Calculated properties

Within DD-RSH-CAM with spin-orbit coupling, cubic ordered Mg0.25Zn0.75S (space group P-43m, #215) is found to have a calculated DD-RSH-CAM direct–fundamental gap difference Eg,dir − Eg of 0.00 eV.

triclinic Ni2 Rb2 Te4 U1 (space group P-1, #2) was studied in r2SCAN+rVV10, where its calculated band gap equals 0.3 eV.

hexagonal Ga9 O2 S13 Tl3 (space group P-6, #174) was studied in DFT-r2SCAN, where its ordinary refractive index equals 2.338 and its refractive index for light polarized along the c axis equals 2.350.

Within DFT-HSE06, hexagonal O1 Zr3 (space group P6322, #182) is found to have a DOS within ~0.2 eV of EF of 0.474 states/eV per atom.

cubic Fe4 Ni1 W1 (space group F-43m, #216) was studied in DFT-r2SCAN, where its cell volume per atom equals 12 Å3/atom.

Within DFT-HSE06, rhombohedral C1 Lu2 (space group R-3m, #166) (lattice parameters set to Y2C values) is found to have a bulk modulus of 52 GPa.

tetragonal Ba1 Ca1 Mn2 O5 (space group P4/mmm, #123) (temperature: 300 K) was studied in r2SCAN+U, where its median group velocity of heat-carrying phonons along the direction of lowest thermal conductivity equals 2.2 km/s and its median lifetime of heat-carrying phonons along the direction of lowest thermal conductivity equals 10 ps.

Within r2SCAN with HSE06 band edges, C on P's site in BaSi7P10 (space group P1) (site 1a at 0.35 0.43 0.25) is found to have a (−/0) charge transition level above the VBM of 0.39 eV and a (−/0) charge transition level below the CBM of 0.99 eV.

Within DFT-r2SCAN, triclinic Cu7 Ge1 Zn4 (space group P1, #1) is found to have a mass per unit volume of 8.67 g/cm3, a decomposition energy ΔEd (compound minus competing phases) of 32 meV/atom, an E_coh per atom of 3.14 eV/atom and a total DOS at the Fermi energy of 0.26 per eV per atom.

Within r2SCAN with spin–orbit coupling, orthorhombic Ca1 Mg1 Si1 (space group Pnma, #62) (remark: The undoped crystal's own electrons and holes change the coefficient by 10 μV/K or more up to 10¹⁸ per cm³ at 300 K, up to 10¹⁹ at 600 K and up to 10²⁰ at 900 K, and the second set's often at heavier doping and lower temperature too. Those values, of which some even have their sign reversed, hang on the gap, and on giving electrons and holes the same relaxation time. r2SCAN usually makes a gap too narrow. HSE06 gives these bands a gap of 0.29 eV) is found to have an intrinsic thermopower at 600 K of -24 μV K⁻¹ and an intrinsic thermopower at 900 K of -28 μV K⁻¹.

hexagonal Cd1 La1 Si1 (space group P63/mmc, #194) was studied in MVS, where its DOS within ~0.2 eV of EF equals 0.803 states/eV per atom.

Within r2SCAN and r2SCAN+rVV10, tetragonal Ba5 Bi3 F1 (space group I4/mcm, #140) is found to have an εs of 24.

FeB-type ThSi(0 0 1) surface (terminated by ThSi over ThSi) was studied in DFT-r2SCAN, where its isotropic surface stress f (tensile positive) equals 0.8 N/m.

Within SevenNet-l3i5 (machine-learned potential), orthorhombic Ga1 Ni2 Y2 (space group Immm, #71) is found to have a ΔHf of -0.6 eV/atom.

Im-3m Mo(110)/F-43m SiC(110) was studied in r2SCAN+rVV10 (remark: this method failed a lab check: work of separation), where its work of separation W_sep equals 4.68 J/m2.

orthorhombic Ca1 Si2 Sr4 (space group Pbam, #55) was studied in DFT-r2SCAN, where its ΔHf equals -0.3 eV/atom.

Ga2AlP2N (space group Cm) was studied in r2SCAN+D3(BJ), where its calculated band gap equals 0.8 eV.

Within DFT-r2SCAN, monoclinic Al4 Gd4 O11 (space group Pm, #6) is found to have a cell volume per atom of 11 Å3/atom.

Within DFT-r2SCAN, orthorhombic Cu1 Hf1 Ir1 (space group Cmcm, #63) is found to have a minimum optical phonon frequency ω_min at the Γ point (imaginary modes negative) of 86.41 cm^-1.

Within r2SCAN with spin–orbit coupling, conduction electrons in tetragonal ordered Zr0.75Ti0.25O2 (space group I-42m, #121) is found to have a Seebeck coefficient at 600 K and a carrier concentration of 1e+18 cm⁻³ of -774 μV K⁻¹, a Seebeck coefficient at 600 K and a carrier concentration of 1e+19 cm⁻³ of -576 μV K⁻¹, a Seebeck coefficient at 600 K and a carrier concentration of 1e+20 cm⁻³ of -378 μV K⁻¹ and a Seebeck coefficient at 600 K and a carrier concentration of 1e+21 cm⁻³ of -186 μV K⁻¹.

rhombohedral As1 Ca1 H1 Zn1 (space group R-3m, #166) was studied in DFT-PBEsol, where its calculated minimum direct energy gap equals 1.684 eV.

NbV2MoTe8 (space group Pmm2) was studied in r2SCAN+rVV10, where its DOS at EF with SOC equals 0.30 per eV per atom.

tetragonal Rh5 Sc4 Ti1 (space group P4/mmm, #123) was studied in DFT-r2SCAN, where its reflectance dip wavelength equals 480 nm and its reflectance at the dip minimum equals 35 %.

P63/m Ba4Ta2O9(10-10) grown on C2/m Al2O3(100) was studied in r2SCAN+rVV10 with HSE06 band edges, where its valence band offset of the film with respect to the substrate equals 1.10 eV and its conduction band offset of the film with respect to the substrate equals 0.0606 eV.